DFT results

- LaBr3(ClO2)2 [#12]: DFT-r2SCAN total magnetic moment 0.00 μB/formula unit
- BaNd2NiO5 [#71]: r²SCAN+rVV10 (remark: 4f moments left out) total magnetic moment 0.00 μB/formula unit
- BiCl3 [#2]: HSE06+D3 total magnetic moment 0.00 μB/formula unit
- K2Au3S2I [#166]: DFT-r2SCAN total magnetic moment 0.00 μB/formula unit
- CaWB4 [Pbam]: DFT-r2SCAN total magnetic moment 0.00 μB/formula unit
- SrLaSn2 [Pmc21]: DFT-r2SCAN total magnetic moment 0.53 μB/formula unit
- Cs2TeO3 [#150]: DFT-r2SCAN total magnetic moment 0.00 μB/formula unit
- VMn4FeC2 [P-1]: DFT-r2SCAN total magnetic moment 1.50 μB/formula unit
- Y2V2O7 [#227]: r²SCAN+U total magnetic moment 2.00 μB/formula unit
- GdSbI6 [#146]: r²SCAN+rVV10 (remark: the magnetic order is undecided) total magnetic moment 7.00 μB/formula unit
- CsHgCl3 [#194]: DFT-r2SCAN total magnetic moment 0.00 μB/formula unit
- GdNi2Ge2 [I4/mmm]: DFT-PBE total magnetic moment 0.00 μB/formula unit
- Ag3ReCl7 [#8]: r²SCAN+rVV10 total magnetic moment 0.00 μB/formula unit
- Pt3Ag4 [R-3m]: DFT-r2SCAN total magnetic moment 0.00 μB/formula unit
- KLaCo4Ge2As2 [P4/mmm]: DFT-r2SCAN total magnetic moment 0.00 μB/formula unit
- NaCdSn [#44]: DFT-r2SCAN total magnetic moment 0.00 μB/formula unit
- YIO4 [#63]: r²SCAN+rVV10 total magnetic moment 0.00 μB/formula unit
- NdSb2O4Cl [#123]: PBEsol+SOC (remark: another spin order may be lower) total magnetic moment 2.90 μB/formula unit
- Fe2O(O2)2 [#44]: r²SCAN+U total magnetic moment 0.00 μB/formula unit
- Ge2Te3 [#162]: r²SCAN+rVV10 total magnetic moment 0.00 μB/formula unit
- PdAu17In36 [#123]: DFT-r2SCAN total magnetic moment 0.00 μB/formula unit
- SnBr2F2 [I4/mmm]: rev-vdW-DF2 total magnetic moment 0.00 μB/formula unit
- LiMnFeF6 [#4]: r²SCAN+U total magnetic moment 0.00 μB/formula unit
- CuAlF6 [#147]: SCAN+rVV10 (remark: another spin order may be lower) total magnetic moment 1.30 μB/formula unit
- PbLa2I2 [#166]: rev-vdW-DF2 total magnetic moment 0.00 μB/formula unit
- Mo2MnB2 [#127]: DFT-r2SCAN total magnetic moment 0.00 μB/formula unit
- SrCuFe2F8 [#65]: DFT-PBEsol (remark: another spin order may be lower) total magnetic moment 9.0 μB/formula unit
- SrCoSeO6 [#149]: DFT-HSE06 (remark: another spin order may be lower) total magnetic moment 1.00 μB/formula unit
- Mg3Cu8Sn [#160]: DFT-r2SCAN total magnetic moment 0.00 μB/formula unit
- SrMgZnP2 [#156]: r²SCAN+rVV10 total magnetic moment 0.00 μB/formula unit
- CrTiNbN3 [P3m1]: DFT-PBEsol (remark: another spin order may be lower) total magnetic moment 2.24 μB/formula unit
- C-type Sc2O3: DFT-r2SCAN total magnetic moment 0.00 μB/formula unit